Simulation summary

r²SCAN+SOC predicts that hole carriers in Bi2AsS2 (C2/m, monoclinic) (remark: The undoped crystal's own electrons and holes change the coefficient by 10 μV/K or more up to 10¹⁹ per cm³ at 300 K, up to 10¹⁹ at 600 K and up to 10²⁰ at 900 K, and the second set's often at heavier doping and lower temperature too. Those values, of which some even have their sign reversed, hang on the gap, and on giving electrons and holes the same relaxation time. r2SCAN usually makes a gap too narrow. HSE06 gives these bands a gap of 0.12 eV) has a thermoelectric power (TEP) at 600 K with doping of 1e+18 per cubic centimetre of -28 μV K⁻¹, a thermoelectric power (TEP) at 600 K with doping of 1e+19 per cubic centimetre of 23 μV K⁻¹ and a thermoelectric power (TEP) at 600 K with doping of 1e+20 per cubic centimetre of 92 μV K⁻¹. r²SCAN+SOC gives electron carriers in B1 RbCl a thermoelectric power (TEP) at 600 K with doping of 1e+18 per cubic centimetre of -475 μV K⁻¹, a thermoelectric power (TEP) at 600 K with doping of 1e+19 per cubic centimetre of -280 μV K⁻¹ and a thermoelectric power (TEP) at 600 K with doping of 1e+20 per cubic centimetre of -111 μV K⁻¹. r²SCAN+SOC predicts that electron carriers in indium gallium aluminum telluride (In2GaAlTe4) (C2, monoclinic) (remark: The undoped crystal's own electrons and holes change the coefficient by 10 μV/K or more up to 10¹⁹ per cm³ at 600 K and up to 10¹⁹ at 900 K, and the second set's often at heavier doping and lower temperature too. Those values hang on the gap, and on giving electrons and holes the same relaxation time. r2SCAN usually makes a gap too narrow. HSE06 gives these bands a gap of 0.70 eV) has a thermoelectric power (TEP) at 600 K with doping of 1e+18 per cubic centimetre of -364 μV K⁻¹, a thermoelectric power (TEP) at 600 K with doping of 1e+19 per cubic centimetre of -455 μV K⁻¹, a thermoelectric power (TEP) at 600 K with doping of 1e+20 per cubic centimetre of -275 μV K⁻¹ and a thermoelectric power (TEP) at 600 K with doping of 1e+21 per cubic centimetre of -92 μV K⁻¹. r²SCAN+SOC predicts that electron carriers in Sr4P2Te (Fd-3m, cubic) has a thermoelectric power (TEP) at 600 K with doping of 1e+18 per cubic centimetre of -498 μV K⁻¹, a thermoelectric power (TEP) at 600 K with doping of 1e+19 per cubic centimetre of -303 μV K⁻¹, a thermoelectric power (TEP) at 600 K with doping of 1e+20 per cubic centimetre of -132 μV K⁻¹ and a thermoelectric power (TEP) at 600 K with doping of 1e+21 per cubic centimetre of -31 μV K⁻¹.